DFT results

According to HSE06, tetragonal V5S4 (I4/m) has a computed band gap of 1.0 eV.
According to HSE06, cubic Pd3In (Pm-3m) (biaxially strained by -0.75% in the (111) plane) has a computed band gap of 0.0 eV.
According to r2SCAN+rVV10, cubic Pd7Li (Fm-3m) (in the Pd7Ni lattice) has a computed band gap of 0.0 eV.
According to DD-RSH-CAM with spin-orbit coupling, Ca2Pd3O8 (R-3m) has a computed band gap of 3.9 eV.
According to GW (G0W0 from r2SCAN), MgV4O10 (P-1) has a computed band gap of 1.6 eV.
At the r2SCANh level, monoclinic In4Se5S (Cm) (-1.2% [010] uniaxial strain) shows a computed band gap of 1.4 eV.
According to HSE06, SnGe3Si6 (Imm2) (+3% biaxial strain in the (100) plane) has a computed band gap of 0.4 eV.
At the r2SCAN+U level, triclinic Sr2CrPuO6 (P-1) shows a computed band gap of 1.2 eV.
At the HSE06 level, LiYOTe (P4/nmm) shows a computed band gap of 2.4 eV.
At the vdW-DF3-opt1 level, alpha-MoB (strained +2.25% in shear between [110] and [001]) shows a computed band gap of 0.0 eV. In experiments on unstrained MoB (α, I41/amd), the band gap is 0 eV (metallic, no gap).
At the HSE06 level, PbSc2RuO6 (R3) (+2% biaxial strain in the (0001) plane, other dimensions held) shows a computed band gap of 1.5 eV.
At the HSE06 level, orthorhombic C3H6MnN4O4 (Pca2_1) shows a computed band gap of 4.8 eV.